PBEsol+DMFT run on MoV₆Si (Pm3̄, No. 200) finished: Sommerfeld parameter γ = 12.592 mJ/(mol K²)
PBEsol+DMFT run on CuCo (Amm2, No. 38) finished: Sommerfeld parameter γ = 41.96 mJ/(mol K²)
PBEsol+DMFT run on Nb₂Zr₂CO₃ (Cmmm, No. 65) finished: Sommerfeld parameter γ = 7.504 mJ/(mol K²)
PBEsol+DMFT run on SnV (I4/mmm, No. 139) finished: Sommerfeld parameter γ = 5.574 mJ/(mol K²)
PBEsol+DMFT run on Cu₂SrS₄ (I4₁/a, No. 88) finished: Sommerfeld parameter γ = 4.662 mJ/(mol K²)
PBEsol+DMFT run on TiIrCuIn (F-43m), -1.6% biaxial strain in the (111) plane finished: Sommerfeld parameter γ = 8.376 mJ/(mol K²)
PBEsol+DMFT run on MgNiCo₂C (P4/mmm, No. 123) finished: Sommerfeld parameter γ = 14.615 mJ/(mol K²)
PBEsol+DMFT run on VTi₂SSe₅ (P3m1, No. 156), shear strain of +3% between the [112̄0] and [11̄00] directions finished: Sommerfeld parameter γ = 26.262 mJ/(mol K²)
PBEsol+DMFT run on WCrB₈ (Pmmm, No. 47) finished: Sommerfeld parameter γ = 3.01 mJ/(mol K²)
PBEsol+DMFT run on Co (cobalt metal) (P4₁32, No. 213), -3.6% (001) biaxial strain, out-of-plane dimension fixed finished: Sommerfeld parameter γ = 13.16 mJ/(mol K²); vs observed: unstrained Co (hex, P63/mmc): Sommerfeld coefficient = 4.7 mJ/(mol K²)
PBEsol+DMFT run on Ca2RuN2 (I4/mmm) finished: Sommerfeld parameter γ = 12.805 mJ/(mol K²)
PBEsol+DMFT run on CuNb (P4/nmm, No. 129) finished: Sommerfeld parameter γ = 6.022 mJ/(mol K²)